Computed values

r2SCAN predicts that magnesite (magnesium carbonate) (MgCO3) has a S_vib at 50 K of 1.5 J/(mol K), a S_vib at 100 K of 10.0 J/(mol K), a S_vib at 200 K of 38.0 J/(mol K), a S_vib at 298 K of 64.0 J/(mol K), a S_vib at 600 K of 126.0 J/(mol K) and a S_vib at 1000 K of 181.5 J/(mol K). Experimentally, it has a standard entropy of 65.7 J/(mol K) (298 K). r2SCAN gives Ga6Pd7Sc4 (Im-3m, no. 229) an energy above the hull (EAH) of 0.0 meV/atom, an atomisation energy per atom of 4.48 eV/atom, an electronic density of states at the Fermi level N(EF) of 0.44 per eV per atom, an unrenormalised electronic heat capacity coefficient of 17.5 mJ/(mol K²) and a density ρ of 7.96 g/cm3. r²SCAN, harmonic predicts that rock-salt hafnium mononitride (HfN) has a S_vib(298 K, r2SCAN) of 46.4 J/(mol K), a r2SCAN wavenumber of the highest optical mode at Γ excluding the non-analytical term of 492 1/cm, a r2SCAN imaginary soft-mode frequency (most negative value, 0 if none) of 0 1/cm, a lowest zone-center optical phonon frequency from r2SCAN (imaginary modes shown as negative) of 492 1/cm, a centre of gravity of the r²SCAN vibrational density of states of 313 1/cm and a zero-point energy (r2SCAN) of 58.2 meV/atom. In experiments on HfN (Fm-3m), the standard entropy is 45 J/(mol K) (298 K). r2SCAN predicts that Ca10Ge6F (I-42m) has an energy above the hull (EAH) of 3 meV/atom, an atomisation energy per atom of 3.69 eV/atom, an electronic density of states at the Fermi level N(EF) of 0.70 per eV per atom, an unrenormalised electronic heat capacity coefficient of 28.2 mJ/(mol K²) and a density ρ of 3.28 g/cm3. r2SCAN gives ZrPt2Si (Cmcm, no. 63) an energy above the hull (EAH) of 0.0 meV/atom, an atomisation energy per atom of 6.57 eV/atom, an electronic density of states at the Fermi level N(EF) of 0.37 per eV per atom, an unrenormalised electronic heat capacity coefficient of 3.48 mJ/(mol K²), a density ρ of 13.13 g/cm3 and a formation enthalpy with spin-orbit coupling of -1.121 eV/atom. PBEsol+DMFT predicts that Pd3V (Pm-3m, no. 221) has an electronic specific heat coefficient Cel/T of 73.52 mJ/(mol K²). r2SCAN predicts that pure Pt5Al3 has a volumetric change from elements to compound of -6.42 %, a formation energy (E_form) of -740.8 kJ/mol and an energy relative to competing phases of -2.48 kJ/mol. r²SCAN, harmonic gives Ti4GaN2 (P63/mmc) a ratio of the frequencies just above and just below the lowest phonon gap in r2SCAN (1 for a gapless spectrum) of 1.39, a zero-point energy (r2SCAN) of 60.7 meV/atom and a S_vib(298 K, r2SCAN) of 138.6 J/(mol K). r2SCAN predicts that Al9Ni2Ca (P6/mmm, no. 191) has an energy above the hull (EAH) of 9 meV/atom, an atomisation energy per atom of 4.01 eV/atom, an electronic density of states at the Fermi level N(EF) of 0.32 per eV per atom, an unrenormalised electronic heat capacity coefficient of 9.1 mJ/(mol K²) and a density ρ of 3.23 g/cm3. r2SCAN predicts that GaZnAu4 (Cmc21, no. 36) has an energy above the hull (EAH) of 34 meV/atom, an atomisation energy per atom of 3.14 eV/atom, an electronic density of states at the Fermi level N(EF) of 0.24 per eV per atom, an unrenormalised electronic heat capacity coefficient of 3.42 mJ/(mol K²), a density ρ of 14.65 g/cm3 and a formation enthalpy with spin-orbit coupling of -0.143 eV/atom. r²SCAN+rVV10 predicts that Ag2SiTe3 (Cmc21) has a Cv (T = 50 K) of 73.8 J/(mol K), a Cv (T = 100 K) of 111.0 J/(mol K), a Cv (T = 200 K) of 135.0 J/(mol K), a Cv (T = 298 K) of 142.2 J/(mol K), a Cv (T = 600 K) of 147.6 J/(mol K) and a Cv (T = 1000 K) of 148.8 J/(mol K). r2SCAN gives Y6TeO12 (R-3, no. 148) a S_vib at 50 K of 17 J/(mol K), a S_vib at 100 K of 80 J/(mol K), a S_vib at 200 K of 230 J/(mol K), a S_vib at 298 K of 363 J/(mol K), a S_vib at 600 K of 652 J/(mol K) and a S_vib at 1000 K of 884 J/(mol K). r2SCAN predicts that AgMg3Ca2 (P63/mmc, no. 194) has an energy above the hull (EAH) of 20 meV/atom, an atomisation energy per atom of 2.21 eV/atom, an electronic density of states at the Fermi level N(EF) of 0.66 per eV per atom, an unrenormalised electronic heat capacity coefficient of 9.30 mJ/(mol K²) and a density ρ of 2.78 g/cm3. PBEsol+DMFT predicts that VTaSi6C8 (Pm, no. 6) (-3% uniaxial strain along [100]) has an electronic specific heat coefficient Cel/T of 22.42 mJ/(mol K²). r2SCAN predicts that Rh19Y5P12 (P-62m, no. 189) has an energy above the hull (EAH) of 7 meV/atom, an atomisation energy per atom of 5.69 eV/atom, an electronic density of states at the Fermi level N(EF) of 0.74 per eV per atom, an unrenormalised electronic heat capacity coefficient of 62.6 mJ/(mol K²) and a density ρ of 8.57 g/cm3. r2SCAN gives InZnRh4Sc2 (P4/mmm, no. 123) an energy above the hull (EAH) of 5 meV/atom, an atomisation energy per atom of 5.08 eV/atom, an electronic density of states at the Fermi level N(EF) of 0.33 per eV per atom, an unrenormalised electronic heat capacity coefficient of 6.24 mJ/(mol K²) and a density ρ of 9.09 g/cm3.